Task: estimate the optB86b-vdW result for Ru2Pt3 in R-3m (remark: doubtful: it includes the strain energy of another functional's geometry).
Answer: E<sub>f</sub> 0.0 eV atom⁻¹

Q: What does hybrid DFT (HSE06) give for C<sub>20</sub>H<sub>18</sub>N<sub>4</sub>O<sub>15</sub>P<sub>2</sub>V<sub>4</sub> in No. 2?
A: The theoretical band gap E<sub>g</sub> is 2.8 eV.